Computed values

Task: estimate the DFT-r2SCAN result for MgScN (P4/nmm).
Answer: cell volume 722.4 Å³ and number of atoms in the cell 48